Simulation summary

Formula  Symmetry  Method  Remark  Result
SnCoGe  F-43m, No. 216  PET-OMAD-S (machine-learned potential)  -  arithmetic mean of the Voigt and Reuss shear moduli 37.87 GPa; E<sub>VRH</sub> 102.4 GPa; second-order elastic constant C<sub>11</sub> 187.6 GPa; second-order elastic constant C<sub>12</sub> 79.24 GPa; second-order elastic constant C<sub>44</sub> 29.70 GPa; ν<sub>H</sub> 0.352
CoBiAs  P2<sub>1</sub>/c, No. 14  r²SCAN  -  mean net atomic charge of Co from Bader analysis -0.01 e; mean net atomic charge of Bi from Bader analysis 0.32 e; mean net atomic charge of As from Bader analysis -0.31 e
Ti<sub>3</sub>SeBr<sub>7</sub>  P3, No. 143  r2SCAN+U+rVV10  -  principal EFG component V<sub>zz</sub> at the Ti site 6.94 ×10²¹ V/m²; (V<sub>xx</sub> − V<sub>yy</sub>)/V<sub>zz</sub> at the Ti site 0.35; absolute value of the nuclear quadrupole coupling constant of titanium 41.4 MHz; highest nuclear quadrupole resonance frequency of titanium 8.76 MHz; principal EFG component V<sub>zz</sub> at the Se site -2.47 ×10²¹ V/m²; (V<sub>xx</sub> − V<sub>yy</sub>)/V<sub>zz</sub> at the Se site 0.00
Cs<sub>3</sub>NaMo<sub>2</sub>O<sub>8</sub>  P-3m1, No. 164  LC-ωPBE  -  second-order elastic constant C<sub>44</sub> 7.48 GPa; ν<sub>H</sub> 0.309; polycrystalline P-wave velocity 2.958 km/s; polycrystalline transverse sound velocity 1.556 km/s; Θ<sub>D</sub> (elastic) 188.3 K
Bi<sub>2</sub>GeO<sub>5</sub>  Cmc2<sub>1</sub>, No. 36  r²SCAN  -  theoretical nonpolar reference bandgap 2.93 eV
IrSiTe  P2<sub>1</sub>/c, No. 14  r²SCAN  -  E<sub>f</sub> -0.5 eV atom⁻¹
Th<sub>7</sub>Pt<sub>3</sub>  P6<sub>3</sub>mc, No. 186  r²SCAN  metallic, and in good metals electrons carry most of the heat  B/G 3.01; longitudinal acoustic velocity 3.04 km/s; transverse wave speed c<sub>T</sub> 1.46 km/s; mean sound speed 1.64 km/s; Debye temp. 160 K; κ<sub>ph</sub>,min 0.36 W/(m K)
Hf<sub>3</sub>NbC<sub>2</sub>Si<sub>2</sub>  P3m1, No. 156  DFT-LDA  -  theoretical electronic band gap 0.0 eV